DFT results

At the r²SCAN+U+rVV10 level, MnTcI6 (R3) shows a unit cell volume (hexagonal axes) of 856.6 Å³ and a number of formula units Z of 3. According to PBEsol, α-Sr₃P₂O₈ (R3̄m) has a unit cell volume (hexagonal axes, 39 atoms) of 492.5 Å³. According to r²SCAN+U, SrFeIrO₅ (P1̄) has a cell volume V (Z = 2) of 209.4 Å³ and a volume per atom of 13.09 Å³. At the PET-OMAD-S+D3(BJ) (machine-learned potential) level, Bi₈Te₃Se₃ (C2/m) shows a unit cell volume of 835.8 Å³ and a number of formula units Z of 2. According to PBEsol, Y₆In₂O (Fm3̄m) has a conventional cell volume (Z = 4) of 874.1 Å³. According to r2SCAN, CuZnSe2 (R3m) has a unit cell volume (hexagonal axes) of 1027 Å³ and a number of formula units Z of 12. At the HSE06 level, WHfTaC₃ (Imm2) shows a unit cell volume of 133.3 Å³, a number of atoms in the cell of 12 and a volume per atom of 11.11 Å³. At the PET-OMat-S (machine-learned potential) level, Ba₂VInAl₂S₈ (P4̄2m) shows a volume of the unit cell of 389.4 Å³ and a number of atoms in the cell of 14. At the r²SCAN+U level, MnFeSi₂O₆ (C2/c) shows a conventional cell volume of 460.0 Å³ and a number of formula units Z of 4. According to r2SCAN, RbTaF₆ (R3̄) has a unit cell volume (hexagonal axes) of 389.3 Å³ and a number of atoms in the cell of 24. At the r2SCAN level, Ag6Ni5O8 (P2/m) shows a volume of the unit cell of 228.0 Å³ and a number of formula units Z of 1. At the PET-OMat-S (machine-learned potential) level, hcp Mg shows a cell volume V of 45.34 Å³, a number of atoms in the cell of 2 and a volume per atom of 22.67 Å³. According to PBEsol+D3(BJ), CaAu₂GaAl (I4̄m2) has a unit cell volume (Z = 2) of 193.4 Å³. At the r2SCAN level, LaIr₂As₂ (P4/nmm) shows a unit cell volume (10 atoms) of 186.8 Å³. At the MACE-MPA-0 (machine-learned potential) level, Ca₂TiSnO₆ (Pmm2) shows a unit cell volume of 130.8 Å³ and a number of formula units Z of 1. At the r²SCAN+rVV10 level, NiGeSi₂ (P3̄m1) shows a unit-cell volume (40 atoms) of 614.0 Å³ and a volume per atom of 15.35 Å³. According to r2SCAN, CoGe₂ (Pnnm) has a cell volume V (6 atoms) of 92.58 Å³. According to HSEsol, Rb2Cu3GaTe4 (C222) has a conventional cell volume of 545.4 Å³, a number of formula units Z of 2 and a volume per atom of 27.27 Å³. At the r2SCAN level, ZrTiCo₂Ge₂ (Pmn2₁) shows a cell volume of 174.1 Å³ and a number of atoms in the cell of 12. According to r²SCAN+U, Cr₃(PO₄)₂ (P2₁/c) has a conventional cell volume (Z = 2) of 306.5 Å³ and a volume per atom of 11.79 Å³. According to HSE06, SiS2 (P6322) has a unit-cell volume (12 atoms) of 336.5 Å³. At the GFN1-xTB (tight binding) level, GaAl₃As₃Sb (P3m1) shows a conventional cell volume of 185.5 Å³, a number of formula units Z of 1 and a volume per atom of 23.19 Å³. According to LDA, ZrSi (P2₁/m) has a volume of the conventional unit cell (Z = 2) of 67.52 Å³ and a volume per atom of 16.88 Å³. According to PET-MAD-S 1.6 (machine-learned potential), Lu₂TaNbSe₈ (P2) has a unit cell volume of 292.6 Å³ and a number of formula units Z of 1.